DFT results

- monoclinic C<sub>20</sub>H<sub>8</sub>S<sub>2</sub> (space group #14): r2SCAN+rVV10 hole mass (along b) 0.86 m_e
- K3WOS3Cl (space group Pca21): r2SCAN+rVV10 shifted to the HSE06 gap onset of direct absorption at 1 per μm 3.51 eV, theoretical onset above band gap 0.10 eV, onset of direct absorption at 10 per μm 3.65 eV, direct absorption at 589 nm 0.00 per μm, efficiency of an ideal solar cell 0.5 μm thick by direct absorption 1.3 %
- monoclinic AlB<sub>2</sub>N<sub>3</sub> (space group #12): r2SCAN+rVV10 volume 10.3 Å³ per atom
- monoclinic C<sub>10</sub>H<sub>10</sub>N<sub>2</sub>S<sub>6</sub>Zn (space group #15), Zn vacancy (V<sub>Zn</sub>), Δμ from equilibrium with the host's decomposition products: r2SCAN+rVV10 with HSE06 band edges (remark: further charges may be stable) formation energy with Fermi level at valence band top (charge +1) 0.98 eV, formation energy with Fermi level at valence band top (charge 0) 0.86 eV, formation energy with Fermi level at valence band top (charge -1) 3.68 eV, formation energy with Fermi level at valence band top (charge -2) 6.72 eV
- MnAuNiAl (space group Pmmm): HSE06 (remark: not the ground state; doubtful: it relaxed to a cell whose proportions differ from the given one's by over 8%) volume 14.6 Å³ per atom
- triclinic La<sub>2</sub>SiO<sub>4</sub>(CO<sub>3</sub>) (space group #2): r2SCAN highest phonon frequency 1525 cm-1, highest longitudinal phonon frequency at gamma 1525 cm-1, mean phonon frequency 470 cm-1, Debye temperature of the mean phonon frequency 902 K, widest phonon gap 289 cm-1, zero point energy 87.5 meV/atom
- tetragonal La<sub>3</sub>Mg<sub>2</sub>Ag (space group #123): r2SCAN bulk modulus 40 GPa
- FeB-type zirconium monosilicide: r2SCAN states at the Fermi level per eV per atom of its element (Zr 4d) 0.35, states at the Fermi level per eV per atom of its element (Si 3p) 0.063
- cubic RaPa<sub>2</sub>N<sub>4</sub> (space group #227): r2SCAN highest NQR line (N) 0.112 MHz
- amorphous Si3N4, interstitial Ru, mean over sites, Fermi level at the valence band's top, against hcp Ru: r2SCAN (remark: the same calculation in HSE06 failed its lab check in oxides; a learned potential made the glass) formation energy (charge +3) 2.65 eV, formation energy (charge +2) 2.12 eV, formation energy (charge +1) 2.60 eV, formation energy (charge 0) 3.99 eV
- Te in place of N at the interface of Pd(001) on GaN(0001), 0.71×10¹⁴ per cm²: r2SCAN (remark: the reference site may not be converged; an idealized interface; this method failed its lab check on Si and Ge) segregation energy (from the interior of GaN) -3.25 eV
- rhombohedral potassium niobate (space group #148): HSE06 theoretical smallest direct gap 5.593 eV
- tetragonal PuPd<sub>2</sub>GeSi (space group #107): r2SCAN states at the Fermi level 0.85 per eV per atom
- hexagonal Hf<sub>2</sub>Ta<sub>2</sub>Al<sub>3</sub> (space group #191): r2SCAN absorption of a small sphere in water (400 to 700 nm) 14 μm²/μm³, absorption of a small sphere in water (700 to 1350 nm) 3.5 μm²/μm³
- hexagonal SrMn(CO<sub>3</sub>)<sub>2</sub> (space group #176): r2SCAN+U (remark: without LO-TO splitting) highest zone-center phonon 1430 cm⁻¹
- orthorhombic Pr<sub>2</sub>NCl<sub>3</sub> (space group #72): r2SCAN (remark: 4f levels left out) energy above hull 0.0 meV/atom, density 4.59 g/cm³
- cubic tin disulfide (space group #227), for T = 300 K: r2SCAN median free path (heat carriers) 110 nm, median speed (heat carriers) 2.3 km/s, median lifetime (heat carriers) 34 ps
- tetragonal LaRh<sub>2</sub>GaSi (space group #129): r2SCAN resistivity times mean free path along worst axis 26.7 ×10⁻¹⁶ Ω m²
- AlTaO4 (space group Pbcn): HSE06 theoretical band gap 4.99 eV
- rhombohedral Rb<sub>2</sub>TlNi<sub>3</sub>F<sub>12</sub> (space group #166): r2SCAN+U magnetic moment 0.00 μB per atom
- Pt<sub>3</sub>In<sub>0.5</sub>Zn<sub>0.5</sub> (space group #221), random solid solution: r2SCAN mixing energy 9.5 meV/atom, interaction parameter 0.152 eV per shared site, density 18.1 g/cm³, volume above Vegard's law 0.2 %
- monoclinic Ag<sub>2</sub>Ga<sub>2</sub>TeS<sub>3</sub> (space group #5), S vacancy (V<sub>S</sub>), Wyckoff 4c, x = 0.25, y = 0.71, z = 0.7: r2SCAN with HSE06 band edges (remark: further charges may be stable) zero phonon line (hole capture at charge -1) 1.48 eV, relaxation energy (hole capture at charge -1) 0.22 eV, mean phonon energy (hole capture at charge -1) 24 meV, classical barrier to nonradiative capture (hole capture at charge -1) 1.82 eV, emission peak if radiative (hole capture at charge -1) 1.26 eV, emission width at 300 K (hole capture at charge -1) 0.26 eV
- Sb3AsTe6 (space group P21/m): HSE06 theoretical band gap 0.36 eV
- tetragonal ordered CaSe<sub>0.2</sub>S<sub>0.8</sub> (space group #139): the RPA on formation and cohesion (on r2SCAN's orbitals) cohesive energy by the RPA 4.52 eV per atom, formation energy by the RPA -2.41 eV per atom